Simulation summary

When orthorhombic GaMgO4Sc [Imma, orthorhombic] is calculated with r2SCAN+SOC, the valence-band spin splitting is 0.00 meV, the spin-splitting coefficient α_VB is 0.00 eV Å, the spin splitting of the conduction band is 0.00 meV and the conduction-band spin-splitting coefficient α is 0.00 eV Å.

We ran r2SCAN+U on monoclinic bismuth nickel manganese oxide [P2_1/c, monoclinic] and found that its calculated minimum direct band gap is 1.21 eV and its calculated E_g^SOC is 1.01 eV.

We ran r2SCAN on tetragonal Fe2RhZr3 [P4/mmm, tetragonal] and found that its logarithmic derivative of the magnetic moment with respect to volume is 3.32 and its modulus of hydrostatic compression is 132 GPa.

When orthorhombic BaInRh [Pnma, orthorhombic] is calculated with r2SCAN, the imaginary dielectric function ε_2 (interband only) at 3 eV is 11 and the imaginary dielectric function ε_2 (interband only) at 5 eV is 3.6.

When CdSiBi2 [I-42d] is calculated with r2SCAN (remark: without LO-TO splitting), the highest optical phonon frequency at Γ is 298 1/cm.

When triclinic H7K2O9P3 [P-1, triclinic] is calculated with r2SCAN, the K 3p orbital occupancy per atom is 6.0, the DOS-weighted average of E − E_VBM over occupied K 3p states is -10.27 eV, the H 1s orbital occupancy per atom is 0.7, the DOS-weighted average of E − E_VBM over occupied H 1s states is -4.50 eV, the P 3p orbital occupancy per atom is 1.5 and the DOS-weighted average of E − E_VBM over occupied P 3p states is -4.76 eV.

We ran DSH on Na-site Li (Li(Na)) in elpasolite F6InNaRb2 (substituted fraction x = 1/4) and found that its calculated widest DOS gap near the Fermi level E_F is 11.77 eV and its calculated energy gap between occupied and unoccupied states is 11.77 eV.

When Mn5Ge3B [P63/mcm] is calculated with r2SCAN, the size of the B NMR quadrupolar coupling C_Q is 0.391 MHz and the highest-frequency B NQR line is 0.196 MHz.

We ran r2SCAN on tetragonal Cu4Mg8Y [I4/mmm, tetragonal] and found that its real dielectric function ε_1(633 nm) is -8.8 and its imaginary permittivity ε″ at 633 nm is 15.

When tetragonal Al3Pd2Pt [P4/mmm, tetragonal] is calculated with HSE06, the lowest zone-centre optic mode frequency (negative when imaginary) is 68.72 1/cm.

We ran r2SCAN on HfNi2Al5 [I4/mmm] and found that its size of the Ni NMR quadrupolar coupling C_Q is 3.48 MHz and its highest-frequency Ni NQR line is 1.74 MHz.

We ran r2SCAN on monoclinic B2CMn2Y2 [C2/m, monoclinic] and found that its Drude plasma frequency is 2.82 eV, its v_F,rms is 3.07 ×10⁵ m/s, its resistivity–mean free path product (ρλ) is 21.2 ×10⁻¹⁶ Ω m², its plasma frequency along the direction where it is lowest is 2.10 eV, its largest principal plasma frequency is 3.19 eV and its resistivity scaling figure of merit ρλ for the best axis is 16.4 ×10⁻¹⁶ Ω m².

When Co10SnB3 [Fm-3m] is calculated with r2SCAN, the magnetic moment on the tin atom is -0.03 μ_B and the magnetic moment on the boron atom is -0.10 μ_B.

When LiTlMnBr4 [I-4] is calculated with r2SCAN+U+rVV10, the conduction-band density-of-states effective mass is 14 m_0, the effective DOS N_c (T = 300 K) is 1.3e+21 cm^-3, the energy of the next same-spin conduction band above the lowest conduction band is 0.08 eV, the effective mass of a hole (m*_h) is 1.8 m_0, the hole DOS mass m_dh is 1.5 m_0 and the VB effective density of states at 300 K is 4.4e+19 cm^-3.

We ran r2SCAN on rhombohedral AlAs2B4P3 [R3m, rhombohedral] (at a pressure of 3 GPa) and found that its volume per atom is 13.8 A^3/atom.

We ran r2SCAN on Sm3Ga5O12 garnet (remark: 4f levels left out) and found that its energy above the convex hull is 0.0 meV per atom and its ρ is 6.86 g/cm³. In the lab, it shows a density of 6.857 g/cm³ (garnet, cubic, 293 K, X-ray).